Computed values

Calculations on ScHfN in P-6m2 with PET-OMAD-S (machine-learned potential) yield a volume of the conventional unit cell of 90.73 Å³, a number of atoms in the cell of 6 and a volume per atom of 15.12 Å³.